First-principles data

crystal	space group	method	result
C16H12CoO6	P21/c, No. 14	r²SCAN+rVV10	me* (DOS) 5.4 mₑ; NC (300 K) 3.2e+20 cm^-3; energy difference from the first conduction band to the next with the same spin 0.10 eV; density of states effective mass of holes 16 mₑ; valence band effective density of states Nv at 300 K 1.7e+21 cm^-3; energy separation to the next valence band of the same spin 0.18 eV
Cs2CaCu2Cl6	C2/m	r²SCAN+rVV10	me* (DOS) 0.50 mₑ; NC (300 K) 8.8e+18 cm^-3; CB1–CB2 separation 0.83 eV; mh 6.7 mₑ; density of states effective mass of holes 8.4 mₑ; valence band effective density of states Nv at 300 K 6.1e+20 cm^-3